| formula | symmetry | case | method | remark | defect formation energy (no ionic relaxation) [eV] | change in total magnetization [μB] |
|---|---|---|---|---|---|---|
| NH₄BPO₄F | P2₁3, #198 | neutral V_O, 12b site (0.05, 0.79, 0.86), under O-rich conditions | r²SCAN | - | 6.03 | 0.0 |
| stannite Cu2HgSiTe4 | I-42m | neutral Te vacancy, Te-rich | r2SCAN+rVV10 | ends as Hg on Te's site beside a vacancy of Hg | 3.27 | 0.0 |